DFT results

| formula | space group | system | functional | remark | result |
|---|---|---|---|---|---|
| W2CuBiO8 | No. 2 | (010) surface plane, a half layer of BiCu termination above O | r²SCAN | - | specific surface energy 0.5 J m-2 |
| Ag2VO9S2 | No. 9 | - | r2SCAN+U+rVV10 | the magnetic order is undecided | largest site-resolved magnetic moment 0.72 μ_B; μ0M 0.07 T; FM stabilisation energy against the most favourable competing order 0.0 meV per magnetic atom |
| Ga4Sb3As | P-43m | As vacancy | r2SCAN+rVV10 with HSE06 band edges | further charges may be stable | ZPL for capture of a valence-band hole (initial charge state 0) 0.29 eV; structural relaxation energy after a defect of charge 0 captures a hole 0.46 eV; mean phonon energy of the q → q + 1 hole-capture transition with q = 0 8 meV; S (Huang–Rhys, lower bound) for h⁺ capture at q = 0 56.6; classical activation energy for non-radiative capture of a hole by the defect with charge 0 0.02 eV |
| Nb2HgO6 | No. 12 | - | r²SCAN | - | principal component of the electric field gradient at the niobium site -4.20 ×10²¹ V/m²; EFG asymmetry parameter η at the Nb site 0.52; magnitude of the Nb quadrupole coupling constant 32.5 MHz; frequency of the uppermost Nb NQR line 5.29 MHz |